First-principles data

Formula	Symmetry	Case	Theory	Remark	Result
InIrBa2N	P4/mmm	-	r2SCAN+rVV10	-	magnetization M 0.00 μB/atom
P-4m2 InGaSb2(100) [zincblende (110)]/C2/m Al2O3(100) stack	-	-	r2SCAN+rVV10 with HSE06 band edges	-	valence band lineup (InGaSb2 measured from Al2O3) 3.63 eV; conduction band lineup (InGaSb2 measured from Al2O3) -2.89 eV
Fd-3m MgCu2(111)/Fm-3m Au(111) stack	-	-	r2SCAN+rVV10	-	interfacial work of separation 3.04 J/m²; minimum interfacial distance 2.64 angstrom; contact potential difference V_CPD -0.792 eV
Zn15Nb	P-6m2	-	r2SCAN	-	real part of the relative permittivity at 633 nm -11; absorptive part ε_2 of the complex permittivity for 633 nm light 35
Cu2ScInO4	P-3m1	In vacancy	r2SCAN with HSE06 band edges	further charges may be stable	unpaired electron count at charge -2 1; unpaired electron count at charge -3 0.00
MoTaN	P4/nmm	evaluated at temperature T = 300 K	r2SCAN	metallic, and in good metals electrons carry most of the heat; the lattice part leaves out scattering by electrons, so may be too high	κ_e at room temperature (Wiedemann–Franz, PBEsol+SOC) 63 W m⁻¹ K⁻¹; κ_L along a 53 W m⁻¹ K⁻¹; κ_L along b 53 W m⁻¹ K⁻¹; lattice thermal conductivity along [001] 20 W m⁻¹ K⁻¹
Ta2Pr2O7Cl2	C2/m	evaluated at temperature T = 300 K	r2SCAN	-	upper cut-off frequency enclosing 50% of the integrated spectral thermal conductivity κ(ω) 67 cm-1; upper cut-off frequency enclosing 90% of the integrated spectral thermal conductivity κ(ω) 214 cm-1
α-GaN	-	Bi at the Ga position	r2SCAN with HSE06 band edges	further charges may be stable	unpaired electron count at charge +2 0.00; unpaired electron count at charge +1 1; unpaired electron count at charge 0 0.00
GaTiO3	R3c	-	optB88-vdW	doubtful: it includes the strain energy of another functional's geometry	ΔE_mix vs. R-3c Ga2O3 and R-3c Ti2O3 115.0 meV per atom
Zr2Hf	Cmcm	-	r2SCAN	-	5d-projected local density of states at the Fermi level per eV per hafnium atom 0.52; 4d-projected local density of states at the Fermi level per eV per zirconium atom 0.65
SnMnCs2Te4	Fddd	(001) slab, Cs termination above 2 Te, from the bulk band edges	r2SCAN+rVV10	-	conduction band minimum below the vacuum level 3.41 eV
AlAgPd2	P4/mmm	-	PBEsol	-	enthalpy of formation -0.61 eV per atom